According to r2SCAN+rVV10, NbPdTe5 (space group Pnma) has a nearest neighbours (Pd–Te) of 2.68 Å and a nearest neighbours (Nb–Te) of 2.85 Å.
According to r2SCAN with HSE06 band edges, the hydrogen interstitial (H_i) in alpha-aluminium arsenate (in the growth that favours it most) has a formation energy with Fermi level at valence band top (charge +1) of -2.15 eV, a formation energy with Fermi level at valence band top (charge 0) of 2.01 eV and a formation energy with Fermi level at valence band top (charge -1) of 6.34 eV.
According to PET-OMat-S+D3(BJ) (machine-learned potential), tetragonal Sc2InN3 (space group I4/mmm) (at 10 GPa) has a mean lattice thermal conductivity at 300 K of 24.11 W/(m K), a lattice thermal conductivity across the c axis at 300 K of 28.08 W/(m K) and a mean lattice thermal conductivity at 300 K with a single isotope of each element of 24.15 W/(m K).
At the r2SCAN+rVV10 level, tetragonal Tl2CdSiSe4 (space group I-42m) shows a distance to the next valence band of 0.58 eV.